First-principles data

- Cs2NbSCl5 in I4mm: r²SCAN+rVV10 hole effective mass m_h* in the (001) plane 4.2 mₑ, c-axis hole effective mass 1.5 mₑ
- Na2MgH4 in I41/acd: DFT-r2SCAN hole effective mass m_h* in the (001) plane 1.5 mₑ, c-axis hole effective mass 0.74 mₑ
- Na2AgF4 in P21/c: DFT-r2SCAN m_h* at 29° from [101] 9.3 mₑ
- Rb(HF)(H2PO4) in Pna21: DFT-r2SCAN a-axis hole mass m_h,a 11 mₑ, hole eff. mass (b direction) 12 mₑ
- VCs3F8 in P63mc: DFT-r2SCAN hole effective mass m_h* in the (001) plane 6.8 mₑ, c-axis hole effective mass 6.3 mₑ
- TaRuRhO6 in P42nm: DFT-r2SCAN hole effective mass m_h* in the (001) plane 2.7 mₑ, c-axis hole effective mass 6.1 mₑ
- CdHfP2O8 in C2/m: DFT-r2SCAN hole eff. mass (b direction) 1.5 mₑ, hole effective mass at 11° from the a* axis 4.7 mₑ, m_h* (11° from c) 7.3 mₑ
- Ti2Ca3O7 in Cmcm: DFT-r2SCAN hole eff. mass (b direction) 3.3 mₑ, c-axis hole effective mass 5.9 mₑ, a-axis hole mass m_h,a 16 mₑ